Simulation summary

crystal; symmetry; method; result
Cu2GeSTe2; Cm; r2SCAN+D3(BJ)-ATM; "volume of the conventional unit cell 281.1 Å³; number of formula units Z 2"
NbCoSi; F-43m; PET-OMat-S (machine-learned potential); "volume of the conventional unit cell 179.9 Å³; number of atoms in the cell 12"
LiAgCdSnSe4; I-4; r2SCAN; volume of the conventional unit cell (Z = 2) 432.6 Å³
orthorhombic CaSiN2; -; PBE; volume of the conventional unit cell (Z = 16) 788.5 Å³
Cs3Sb2Br9; P-3m1; r2SCAN+rVV10; volume of the conventional unit cell (Z = 1) 512.8 Å³
CsGaS2-mC16; -; PET-OMAD-S (machine-learned potential); "volume of the conventional unit cell 483.0 Å³; number of atoms in the cell 16"
TlSrF3; Pm-3m; MS1; volume of the conventional unit cell (Z = 1) 107.7 Å³
LuCuSn; P63mc; PBEsol; "volume of the conventional unit cell 119.0 Å³; number of formula units Z 2; volume per atom 19.83 Å³"